{"compound": "BeAlSiO4(OH)", "space_group": "P21/c", "system": "holes", "method": "HSE06 + spin-orbit coupling", "Seebeck coefficient at 600 K and a carrier concentration of 1e+18 cm⁻³ [μV K⁻¹]": 784, "Seebeck coefficient at 600 K and a carrier concentration of 1e+19 cm⁻³ [μV K⁻¹]": 586, "Seebeck coefficient at 600 K and a carrier concentration of 1e+20 cm⁻³ [μV K⁻¹]": 388, "Seebeck coefficient at 600 K and a carrier concentration of 1e+21 cm⁻³ [μV K⁻¹]": 188}
{"compound": "TiGa4O8", "space_group": "C2/m, #12", "system": "holes", "method": "HSE06 + spin-orbit coupling", "remark": "The holes are so heavy that they may hop rather than move in bands, which the calculation assumes", "Seebeck coefficient at 600 K and a carrier concentration of 1e+18 cm⁻³ [μV K⁻¹]": 818, "Seebeck coefficient at 600 K and a carrier concentration of 1e+19 cm⁻³ [μV K⁻¹]": 620, "Seebeck coefficient at 600 K and a carrier concentration of 1e+20 cm⁻³ [μV K⁻¹]": 422, "Seebeck coefficient at 600 K and a carrier concentration of 1e+21 cm⁻³ [μV K⁻¹]": 235}
{"compound": "ordered Hf0.5Ti0.5Se2", "space_group": "P2/m, #10", "system": "holes", "method": "HSE06 + spin-orbit coupling", "Seebeck coefficient at 600 K and a carrier concentration of 1e+18 cm⁻³ [μV K⁻¹]": 146, "Seebeck coefficient at 600 K and a carrier concentration of 1e+19 cm⁻³ [μV K⁻¹]": 248, "Seebeck coefficient at 600 K and a carrier concentration of 1e+20 cm⁻³ [μV K⁻¹]": 139, "Seebeck coefficient at 600 K and a carrier concentration of 1e+21 cm⁻³ [μV K⁻¹]": 50}
{"compound": "Ge3Si13", "space_group": "P1", "system": "electrons", "method": "r2SCAN + spin-orbit coupling", "remark": "The undoped crystal's own electrons and holes change the coefficient by 10 μV/K or more up to 10¹⁹ per cm³ at 900 K, and the second set's often at heavier doping and lower temperature too. Those values hang on the gap, and on giving electrons and holes the same relaxation time. r2SCAN usually makes a gap too narrow. HSE06 gives these bands a gap of 1.07 eV", "Seebeck coefficient at 600 K and a carrier concentration of 1e+18 cm⁻³ [μV K⁻¹]": -588, "Seebeck coefficient at 600 K and a carrier concentration of 1e+19 cm⁻³ [μV K⁻¹]": -395, "Seebeck coefficient at 600 K and a carrier concentration of 1e+20 cm⁻³ [μV K⁻¹]": -206, "Seebeck coefficient at 600 K and a carrier concentration of 1e+21 cm⁻³ [μV K⁻¹]": -71}
{"compound": "Al3KCs2F12", "space_group": "R-3m, #166", "system": "n-type carriers", "method": "r2SCAN + spin-orbit coupling", "Seebeck coefficient at 600 K and a carrier concentration of 1e+18 cm⁻³ [μV K⁻¹]": -494, "Seebeck coefficient at 600 K and a carrier concentration of 1e+19 cm⁻³ [μV K⁻¹]": -298, "Seebeck coefficient at 600 K and a carrier concentration of 1e+20 cm⁻³ [μV K⁻¹]": -123}
{"compound": "HgK2O2", "space_group": "I4/mmm, #139", "system": "n-type carriers", "method": "HSE06 + spin-orbit coupling", "Seebeck coefficient at 600 K and a carrier concentration of 1e+18 cm⁻³ [μV K⁻¹]": -694, "Seebeck coefficient at 600 K and a carrier concentration of 1e+19 cm⁻³ [μV K⁻¹]": -495, "Seebeck coefficient at 600 K and a carrier concentration of 1e+20 cm⁻³ [μV K⁻¹]": -297, "Seebeck coefficient at 600 K and a carrier concentration of 1e+21 cm⁻³ [μV K⁻¹]": -105}
{"compound": "URh2O6", "space_group": "P42/mnm, #136", "system": "n-type carriers", "method": "HSE06 + spin-orbit coupling", "remark": "The electrons are so heavy that they may hop rather than move in bands, which the calculation assumes", "Seebeck coefficient at 600 K and a carrier concentration of 1e+18 cm⁻³ [μV K⁻¹]": -815, "Seebeck coefficient at 600 K and a carrier concentration of 1e+19 cm⁻³ [μV K⁻¹]": -617, "Seebeck coefficient at 600 K and a carrier concentration of 1e+20 cm⁻³ [μV K⁻¹]": -418, "Seebeck coefficient at 600 K and a carrier concentration of 1e+21 cm⁻³ [μV K⁻¹]": -217}
{"compound": "ScAgTe2", "space_group": "P-3m1, #164", "system": "holes", "method": "HSE06 + spin-orbit coupling", "Seebeck coefficient at 600 K and a carrier concentration of 1e+18 cm⁻³ [μV K⁻¹]": 367, "Seebeck coefficient at 600 K and a carrier concentration of 1e+19 cm⁻³ [μV K⁻¹]": 205, "Seebeck coefficient at 600 K and a carrier concentration of 1e+20 cm⁻³ [μV K⁻¹]": 81}
{"compound": "Zr2Ca3O7", "space_group": "Cmcm, #63", "system": "holes", "method": "r2SCAN + spin-orbit coupling", "Seebeck coefficient at 600 K and a carrier concentration of 1e+18 cm⁻³ [μV K⁻¹]": 780, "Seebeck coefficient at 600 K and a carrier concentration of 1e+19 cm⁻³ [μV K⁻¹]": 582, "Seebeck coefficient at 600 K and a carrier concentration of 1e+20 cm⁻³ [μV K⁻¹]": 385, "Seebeck coefficient at 600 K and a carrier concentration of 1e+21 cm⁻³ [μV K⁻¹]": 197}
{"compound": "WSr3O6", "space_group": "P21/c, #14", "system": "n-type carriers", "method": "HSE06 + spin-orbit coupling", "Seebeck coefficient at 600 K and a carrier concentration of 1e+18 cm⁻³ [μV K⁻¹]": -653, "Seebeck coefficient at 600 K and a carrier concentration of 1e+19 cm⁻³ [μV K⁻¹]": -456, "Seebeck coefficient at 600 K and a carrier concentration of 1e+20 cm⁻³ [μV K⁻¹]": -269, "Seebeck coefficient at 600 K and a carrier concentration of 1e+21 cm⁻³ [μV K⁻¹]": -124}
{"compound": "K2Sn2S5", "space_group": "C2/c", "system": "holes", "method": "HSE06 + spin-orbit coupling", "Seebeck coefficient at 600 K and a carrier concentration of 1e+18 cm⁻³ [μV K⁻¹]": 690, "Seebeck coefficient at 600 K and a carrier concentration of 1e+19 cm⁻³ [μV K⁻¹]": 492, "Seebeck coefficient at 600 K and a carrier concentration of 1e+20 cm⁻³ [μV K⁻¹]": 297, "Seebeck coefficient at 600 K and a carrier concentration of 1e+21 cm⁻³ [μV K⁻¹]": 125}
{"compound": "BeZn3O4", "space_group": "Pmn21, #31", "system": "n-type carriers", "method": "r2SCAN + spin-orbit coupling", "Seebeck coefficient at 600 K and a carrier concentration of 1e+18 cm⁻³ [μV K⁻¹]": -428, "Seebeck coefficient at 600 K and a carrier concentration of 1e+19 cm⁻³ [μV K⁻¹]": -236, "Seebeck coefficient at 600 K and a carrier concentration of 1e+20 cm⁻³ [μV K⁻¹]": -84}
{"compound": "SiSe2", "space_group": "I4/mcm, #140", "system": "holes", "method": "HSE06 + spin-orbit coupling", "Seebeck coefficient at 600 K and a carrier concentration of 1e+18 cm⁻³ [μV K⁻¹]": 641, "Seebeck coefficient at 600 K and a carrier concentration of 1e+19 cm⁻³ [μV K⁻¹]": 443, "Seebeck coefficient at 600 K and a carrier concentration of 1e+20 cm⁻³ [μV K⁻¹]": 251, "Seebeck coefficient at 600 K and a carrier concentration of 1e+21 cm⁻³ [μV K⁻¹]": 100}
{"compound": "K5Te3", "space_group": "I4/m, #87", "system": "n-type carriers", "method": "HSE06 + spin-orbit coupling", "Seebeck coefficient at 600 K and a carrier concentration of 1e+18 cm⁻³ [μV K⁻¹]": -567, "Seebeck coefficient at 600 K and a carrier concentration of 1e+19 cm⁻³ [μV K⁻¹]": -381, "Seebeck coefficient at 600 K and a carrier concentration of 1e+20 cm⁻³ [μV K⁻¹]": -175}
{"compound": "Ni3Cs2S4", "space_group": "P63/mmc, #194", "system": "n-type carriers", "method": "r2SCAN + spin-orbit coupling", "remark": "The undoped crystal's own electrons and holes change the coefficient by 10 μV/K or more up to 10¹⁸ per cm³ at 900 K, and the second set's often at heavier doping and lower temperature too. Those values hang on the gap, and on giving electrons and holes the same relaxation time. r2SCAN usually makes a gap too narrow", "Seebeck coefficient at 600 K and a carrier concentration of 1e+18 cm⁻³ [μV K⁻¹]": -752, "Seebeck coefficient at 600 K and a carrier concentration of 1e+19 cm⁻³ [μV K⁻¹]": -554, "Seebeck coefficient at 600 K and a carrier concentration of 1e+20 cm⁻³ [μV K⁻¹]": -356, "Seebeck coefficient at 600 K and a carrier concentration of 1e+21 cm⁻³ [μV K⁻¹]": -158}
{"compound": "VInO4", "space_group": "Cmcm, #63", "system": "holes", "method": "r2SCAN + spin-orbit coupling", "Seebeck coefficient at 600 K and a carrier concentration of 1e+18 cm⁻³ [μV K⁻¹]": 776, "Seebeck coefficient at 600 K and a carrier concentration of 1e+19 cm⁻³ [μV K⁻¹]": 578, "Seebeck coefficient at 600 K and a carrier concentration of 1e+20 cm⁻³ [μV K⁻¹]": 383, "Seebeck coefficient at 600 K and a carrier concentration of 1e+21 cm⁻³ [μV K⁻¹]": 210}
{"compound": "SrAu2SnS4", "space_group": "I222", "system": "electrons", "method": "HSE06 + spin-orbit coupling", "Seebeck coefficient at 600 K and a carrier concentration of 1e+18 cm⁻³ [μV K⁻¹]": -468, "Seebeck coefficient at 600 K and a carrier concentration of 1e+19 cm⁻³ [μV K⁻¹]": -273, "Seebeck coefficient at 600 K and a carrier concentration of 1e+20 cm⁻³ [μV K⁻¹]": -107, "Seebeck coefficient at 600 K and a carrier concentration of 1e+21 cm⁻³ [μV K⁻¹]": -47}
{"compound": "antiferroelectric NaCN", "space_group": "Pmmn, #59", "system": "holes", "method": "r2SCAN + spin-orbit coupling", "Seebeck coefficient at 600 K and a carrier concentration of 1e+18 cm⁻³ [μV K⁻¹]": 774, "Seebeck coefficient at 600 K and a carrier concentration of 1e+19 cm⁻³ [μV K⁻¹]": 576, "Seebeck coefficient at 600 K and a carrier concentration of 1e+20 cm⁻³ [μV K⁻¹]": 378, "Seebeck coefficient at 600 K and a carrier concentration of 1e+21 cm⁻³ [μV K⁻¹]": 188}
{"compound": "VPbO3Cl", "space_group": "Pnma, #62", "system": "holes", "method": "HSE06 + spin-orbit coupling", "Seebeck coefficient at 600 K and a carrier concentration of 1e+18 cm⁻³ [μV K⁻¹]": 755, "Seebeck coefficient at 600 K and a carrier concentration of 1e+19 cm⁻³ [μV K⁻¹]": 557, "Seebeck coefficient at 600 K and a carrier concentration of 1e+20 cm⁻³ [μV K⁻¹]": 360, "Seebeck coefficient at 600 K and a carrier concentration of 1e+21 cm⁻³ [μV K⁻¹]": 172}
{"compound": "Cu2AlBS4", "space_group": "I-4", "system": "electrons", "method": "r2SCAN + spin-orbit coupling", "Seebeck coefficient at 600 K and a carrier concentration of 1e+18 cm⁻³ [μV K⁻¹]": -505, "Seebeck coefficient at 600 K and a carrier concentration of 1e+19 cm⁻³ [μV K⁻¹]": -311, "Seebeck coefficient at 600 K and a carrier concentration of 1e+20 cm⁻³ [μV K⁻¹]": -152, "Seebeck coefficient at 600 K and a carrier concentration of 1e+21 cm⁻³ [μV K⁻¹]": -87}
{"compound": "LaZnPO", "space_group": "P4/nmm", "system": "electrons", "method": "HSE06 + spin-orbit coupling", "Seebeck coefficient at 600 K and a carrier concentration of 1e+18 cm⁻³ [μV K⁻¹]": -441, "Seebeck coefficient at 600 K and a carrier concentration of 1e+19 cm⁻³ [μV K⁻¹]": -249, "Seebeck coefficient at 600 K and a carrier concentration of 1e+20 cm⁻³ [μV K⁻¹]": -96}
{"compound": "Se2S", "space_group": "P21, #4", "system": "holes", "method": "r2SCAN + spin-orbit coupling", "Seebeck coefficient at 600 K and a carrier concentration of 1e+18 cm⁻³ [μV K⁻¹]": 614, "Seebeck coefficient at 600 K and a carrier concentration of 1e+19 cm⁻³ [μV K⁻¹]": 418, "Seebeck coefficient at 600 K and a carrier concentration of 1e+20 cm⁻³ [μV K⁻¹]": 234, "Seebeck coefficient at 600 K and a carrier concentration of 1e+21 cm⁻³ [μV K⁻¹]": 113}
{"compound": "pyrochlore La2Ti2O7", "space_group": "Fd-3m", "system": "holes", "method": "HSE06 + spin-orbit coupling", "Seebeck coefficient at 600 K and a carrier concentration of 1e+18 cm⁻³ [μV K⁻¹]": 756, "Seebeck coefficient at 600 K and a carrier concentration of 1e+19 cm⁻³ [μV K⁻¹]": 558, "Seebeck coefficient at 600 K and a carrier concentration of 1e+20 cm⁻³ [μV K⁻¹]": 363, "Seebeck coefficient at 600 K and a carrier concentration of 1e+21 cm⁻³ [μV K⁻¹]": 181}
{"compound": "Ga2InF9", "space_group": "P321, #150", "system": "n-type carriers", "method": "r2SCAN + spin-orbit coupling", "Seebeck coefficient at 600 K and a carrier concentration of 1e+18 cm⁻³ [μV K⁻¹]": -500, "Seebeck coefficient at 600 K and a carrier concentration of 1e+19 cm⁻³ [μV K⁻¹]": -304, "Seebeck coefficient at 600 K and a carrier concentration of 1e+20 cm⁻³ [μV K⁻¹]": -129}
{"compound": "LiRb2AsO4", "space_group": "Cmc21, #36", "system": "holes", "method": "HSE06 + spin-orbit coupling", "remark": "The holes are so heavy that they may hop rather than move in bands, which the calculation assumes", "Seebeck coefficient at 600 K and a carrier concentration of 1e+18 cm⁻³ [μV K⁻¹]": 799, "Seebeck coefficient at 600 K and a carrier concentration of 1e+19 cm⁻³ [μV K⁻¹]": 601, "Seebeck coefficient at 600 K and a carrier concentration of 1e+20 cm⁻³ [μV K⁻¹]": 403, "Seebeck coefficient at 600 K and a carrier concentration of 1e+21 cm⁻³ [μV K⁻¹]": 205}
{"compound": "InKBr3", "space_group": "P-3, #147", "system": "holes", "method": "r2SCAN + spin-orbit coupling", "Seebeck coefficient at 600 K and a carrier concentration of 1e+18 cm⁻³ [μV K⁻¹]": 692, "Seebeck coefficient at 600 K and a carrier concentration of 1e+19 cm⁻³ [μV K⁻¹]": 494, "Seebeck coefficient at 600 K and a carrier concentration of 1e+20 cm⁻³ [μV K⁻¹]": 296, "Seebeck coefficient at 600 K and a carrier concentration of 1e+21 cm⁻³ [μV K⁻¹]": 101}
{"compound": "θ-TaN", "space_group": "P-6m2", "system": "electrons", "method": "HSE06 + spin-orbit coupling", "Seebeck coefficient at 600 K and a carrier concentration of 1e+18 cm⁻³ [μV K⁻¹]": 28, "Seebeck coefficient at 600 K and a carrier concentration of 1e+19 cm⁻³ [μV K⁻¹]": 13, "Seebeck coefficient at 600 K and a carrier concentration of 1e+20 cm⁻³ [μV K⁻¹]": -92, "Seebeck coefficient at 600 K and a carrier concentration of 1e+21 cm⁻³ [μV K⁻¹]": -75}
{"compound": "Rb2H3PO8Se", "space_group": "Pc, #7", "system": "holes", "method": "r2SCAN + spin-orbit coupling", "remark": "The holes are so heavy that they may hop rather than move in bands, which the calculation assumes", "Seebeck coefficient at 600 K and a carrier concentration of 1e+18 cm⁻³ [μV K⁻¹]": 790, "Seebeck coefficient at 600 K and a carrier concentration of 1e+19 cm⁻³ [μV K⁻¹]": 591, "Seebeck coefficient at 600 K and a carrier concentration of 1e+20 cm⁻³ [μV K⁻¹]": 393, "Seebeck coefficient at 600 K and a carrier concentration of 1e+21 cm⁻³ [μV K⁻¹]": 194}
{"compound": "GaMg2Li", "space_group": "Fm-3m, #225", "system": "n-type carriers", "method": "r2SCAN + spin-orbit coupling", "remark": "The undoped crystal's own electrons and holes change the coefficient by 10 μV/K or more up to 10²¹ per cm³ at 300 K, up to 10²¹ at 600 K and up to 10²¹ at 900 K, and the second set's often at heavier doping and lower temperature too. Those values hang on the overlap, and on giving electrons and holes the same relaxation time. r2SCAN can close a real gap. HSE06 gives these bands no gap", "Seebeck coefficient at 600 K and a carrier concentration of 1e+18 cm⁻³ [μV K⁻¹]": -2, "Seebeck coefficient at 600 K and a carrier concentration of 1e+19 cm⁻³ [μV K⁻¹]": -2, "Seebeck coefficient at 600 K and a carrier concentration of 1e+20 cm⁻³ [μV K⁻¹]": -3, "Seebeck coefficient at 600 K and a carrier concentration of 1e+21 cm⁻³ [μV K⁻¹]": -9}
{"compound": "ordered Mg0.25Hg0.25Zn0.5Se", "space_group": "I-42m, #121", "system": "holes", "method": "r2SCAN + spin-orbit coupling", "Seebeck coefficient at 600 K and a carrier concentration of 1e+18 cm⁻³ [μV K⁻¹]": 629, "Seebeck coefficient at 600 K and a carrier concentration of 1e+19 cm⁻³ [μV K⁻¹]": 432, "Seebeck coefficient at 600 K and a carrier concentration of 1e+20 cm⁻³ [μV K⁻¹]": 246, "Seebeck coefficient at 600 K and a carrier concentration of 1e+21 cm⁻³ [μV K⁻¹]": 105}
{"compound": "SnSr2S3", "space_group": "Immm, #71", "system": "n-type carriers", "method": "HSE06 + spin-orbit coupling", "Seebeck coefficient at 600 K and a carrier concentration of 1e+18 cm⁻³ [μV K⁻¹]": -620, "Seebeck coefficient at 600 K and a carrier concentration of 1e+19 cm⁻³ [μV K⁻¹]": -422, "Seebeck coefficient at 600 K and a carrier concentration of 1e+20 cm⁻³ [μV K⁻¹]": -232, "Seebeck coefficient at 600 K and a carrier concentration of 1e+21 cm⁻³ [μV K⁻¹]": -71}
{"compound": "half-Heusler MgCuSb", "space_group": "F-43m", "system": "holes", "method": "HSE06 + spin-orbit coupling", "Seebeck coefficient at 600 K and a carrier concentration of 1e+18 cm⁻³ [μV K⁻¹]": -1, "Seebeck coefficient at 600 K and a carrier concentration of 1e+19 cm⁻³ [μV K⁻¹]": -1, "Seebeck coefficient at 600 K and a carrier concentration of 1e+20 cm⁻³ [μV K⁻¹]": 1, "Seebeck coefficient at 600 K and a carrier concentration of 1e+21 cm⁻³ [μV K⁻¹]": 21}